Calculated properties

Ba7InTa16O48 [Cm] by B3LYP -> unit cell volume (144 atoms) 2305 Å³
LiCo2O4 [Imma] by r2SCAN meta-GGA -> unit cell volume 254.3 Å³, number of atoms in the cell 28
MgZrO3 [R-3] by MACE-MPA-0 (machine-learned potential) -> unit cell volume (hexagonal axes) 362.3 Å³, number of atoms in the cell 30
LiLaOSe [P4/nmm] by r2SCAN meta-GGA -> unit cell volume (8 atoms) 152.2 Å³
BaNbS3 [P63/mmc] by PET-OMat-S (machine-learned potential) -> unit cell volume (Z = 2) 243.3 Å³
LiAg2Sb [Fm-3m] by r2SCAN meta-GGA -> unit cell volume (16 atoms) 304.3 Å³
ordered Ti0.5Hf0.5Si2 [F222] by DFT (PBEsol) -> unit cell volume (24 atoms) 356.5 Å³, volume per atom 14.85 Å³
Ca [I4/mmm] by r2SCAN meta-GGA -> unit cell volume (2 atoms) 86.64 Å³
double perovskite Ca3WO6 by r2SCAN meta-GGA -> unit cell volume (20 atoms) 259.2 Å³
Zr2Nb2CN [P3m1] by BEEF-vdW -> unit cell volume 91.59 Å³, number of formula units Z 1
Sr3Cr2O8 [R-3m] by r2SCAN meta-GGA -> unit cell volume (hexagonal axes, 39 atoms) 539.8 Å³
LaPd2Sb2 [P4/nmm] by DFT (PBE) -> unit cell volume (10 atoms) 234.0 Å³
MgAl2PbO6 [R3] by optPBE-vdW -> unit cell volume (hexagonal axes, Z = 3) 311.4 Å³
Ag7Sn [Fm-3m] by r2SCAN meta-GGA -> unit cell volume 575.4 Å³, number of formula units Z 4
La3Zn2 [I4/mmm] by DFT-LDA -> unit cell volume (10 atoms) 267.9 Å³
Pb2Fe2OS2F2 [I4/mmm] by PET-OMat-S (machine-learned potential) -> unit cell volume 311.2 Å³, number of formula units Z 2, volume per atom 17.29 Å³
rocksalt HfC by r2SCAN meta-GGA -> unit cell volume 99.95 Å³, number of formula units Z 4
PbSi7C8 [P3m1] by GFN1-xTB (tight binding) -> unit cell volume 191.0 Å³, number of formula units Z 1, volume per atom 11.94 Å³
Th2Se5 [Pbcn] by r2SCANh -> unit cell volume 689.6 Å³, number of atoms in the cell 28, volume per atom 24.63 Å³
CsSnH [P21/m] by DFT (PBEsol) -> unit cell volume 193.8 Å³, number of atoms in the cell 6
WMo [Fd-3m] by EAM (force field) -> unit cell volume 253.9 Å³, number of formula units Z 8
ordered GaP0.6As0.4 [R3m] by vdW-DF2 -> unit cell volume (hexagonal axes, 30 atoms) 722.0 Å³
Ge2Si3 [R-3m] by GFN1-xTB (tight binding) -> unit cell volume (hexagonal axes) 685.5 Å³, number of formula units Z 6
BeMnS2 [I-42d] by LAK -> unit cell volume 289.6 Å³, number of formula units Z 4
RbSrSi2NH6F22 [P1] by r2SCAN meta-GGA -> unit cell volume 851.4 Å³, number of atoms in the cell 66, volume per atom 12.90 Å³
MgSi2Se5 [C2/m] by r2SCAN+rVV10 -> unit cell volume (32 atoms) 816.3 Å³
AlN [F-43m] by SCAN+rVV10 -> unit cell volume 82.81 Å³, number of atoms in the cell 8
CrO(PO4) [P4/n] by r2SCAN+U+rVV10 -> unit cell volume 152.5 Å³, number of formula units Z 2
BaSrSmSbO6 [F-43m] by r2SCAN meta-GGA -> unit cell volume 612.0 Å³, number of atoms in the cell 40, volume per atom 15.30 Å³
Ta3Nb3Sn2 [Pmm2] by DFT (PBE) -> unit cell volume 152.0 Å³, number of formula units Z 1
L10 PtFe [P4/mmm] by DFT (PBEsol) (remark: not the ground state) -> unit cell volume (Z = 1) 26.62 Å³
AuAg2Ga2 [Aea2] by DFT (PBEsol) -> unit cell volume (Z = 4) 353.7 Å³